First-principles data

rVV10 run on Cu2HgSnS4 (space group I-42m) finished: unit cell volume = 357.7 Å³, number of atoms in the cell = 16
DFT-r2SCAN run on HgMo₆Se₂S₆ (space group R-3) finished: unit cell volume (hexagonal axes, Z = 3) = 868.5 Å³
SevenNet-l3i5 (machine-learned potential) run on BaSrHf2O6 (space group Cmmm) finished: unit cell volume = 289.8 Å³, number of formula units Z = 2, volume per atom = 14.49 Å³
DFT-HSE06 run on HfGaAl2 (space group P4/mmm) finished: unit cell volume = 67.58 Å³, number of atoms in the cell = 4
DFT-r2SCAN run on SrYPd₂In₄ (space group Amm2) finished: unit cell volume (16 atoms) = 370.9 Å³
DFT-r2SCAN run on Ti₄Ir₃ (space group I4/mmm) finished: unit cell volume = 211.3 Å³, number of atoms in the cell = 14
DFT (LDA) run on MnCo₂PtNi₄ (space group P4/mmm) finished: unit cell volume (8 atoms) = 86.41 Å³, volume per atom = 10.80 Å³
PET-MAD-S 1.6 (machine-learned potential) run on Ga₂AlAsP₂ (space group C222₁) finished: unit cell volume (Z = 4) = 507.1 Å³
rev-vdW-DF2 run on Li₂InNiF₈ (space group Cmmm) finished: unit cell volume = 270.8 Å³, number of formula units Z = 2
DFT-r2SCAN run on AgMg₂GaS₄ (space group I-42m) finished: unit cell volume (Z = 2) = 353.8 Å³
DFT (LDA) run on Zr3Ti3Al2Si (space group P-62m) finished: unit cell volume = 159.5 Å³, number of formula units Z = 1
DFT-r2SCAN run on Ca2Ag4Sn3Ge (space group Amm2) finished: unit cell volume (20 atoms) = 470.5 Å³
GFN1-xTB (tight binding) run on In₃GaN₄ (space group P-43m) finished: unit cell volume = 128.5 Å³, number of formula units Z = 1
SevenNet-l3i5+D3(BJ) (machine-learned potential) run on BaSrZr2O6 (space group Amm2) finished: unit cell volume = 297.3 Å³, number of atoms in the cell = 20, volume per atom = 14.87 Å³
DFT-PBEsol run on Cs₂ScInO₄ (space group P2/m) finished: unit cell volume (8 atoms) = 130.5 Å³
PET-OMat-S (machine-learned potential) run on ScInN2 (space group P-6m2) finished: unit cell volume = 57.64 Å³, number of formula units Z = 1, volume per atom = 14.41 Å³